Simulation summary

Au1 Cu1 Zn2 [I4/mmm]; DFT (r2SCAN); theoretical energy gap including spin-orbit interaction 0.00 eV
Br8 K6 Mg1 [Fm-3m], at T = 300 K; r²SCAN+rVV10; 50% thermal conductivity accumulation frequency at 100 nm grain size 43 1/cm; 90% thermal conductivity accumulation frequency at 100 nm grain size 90 1/cm
güggenite (MgCu2O3); DFT (PBEsol); DOS near EF (about ±0.4 eV) 0.353 states/eV per atom
Ca3Zn3Te2O12 [Ia-3d], Zn on Ca's site; r²SCAN with HSE06 band edges; no. of unpaired electrons for defect charge +1 1; no. of unpaired electrons for defect charge 0 0.00
Ba1 Sn4 [Cmcm]; DFT (r2SCAN); interband part of Im ε(ω) at a photon energy of 3 eV 9.8; interband part of Im ε(ω) at a photon energy of 5 eV 4.6
Pt2SSe3 [Cm]; r²SCAN+D3(BJ); DOS near EF (about ±0.4 eV) 0.150 states/eV per atom
Ca1 Ga1 Pd1 Sr1 [Amm2]; DFT (r2SCAN); position of the reflectivity dip 600 nm; dip reflectance 54 %
P42/mnm tantalum dioxide (100) deposited on C2/c Ba2ZnO3 (001), coincidence cell 2; r²SCAN+rVV10; shortest interatomic distance across the interface 1.84 Å; interfacial dipole 2.86 eV